HSE06 run on Bi₂O₂S in Pnnm, uniaxial ε_[001] = +1%, ε_⊥ = 0 finished: calculated minimum direct band gap = 2.058 eV
r²SCAN run on YScO₂S in P4mm finished: m_e* in the ab plane = 1.0 m0, electron effective mass along c = 0.78 m0
r²SCAN run on GeSi₄C₅ in I4̄ finished: lowest q = 0 optical phonon frequency ν_opt (minus sign if imaginary) = 287.2 cm^-1, orientation-averaged phonon thermal conductivity at 300 K = 164.1 W m⁻¹ K⁻¹, basal-plane (⊥ c) lattice thermal conductivity at T = 300 K = 168.4 W m⁻¹ K⁻¹, mean phonon thermal conductivity κ_ph at 300 K, excluding phonon-isotope scattering = 198.6 W m⁻¹ K⁻¹
r2SCAN+rVV10 shifted to the HSE06 gap run on Na₄Er₃YSe₈ in R3̄m finished: refractive index extrapolated to infinite wavelength = 2.36, ε_inf = 5.57, refractive index at a wavelength of 589 nm = 2.51, optical anisotropy Δn in the long-wavelength limit = 0.127, optical anisotropy Δn (589 nm) = 0.173, optical absorption edge at 1 μm⁻¹ (direct transitions only) = 3.65 eV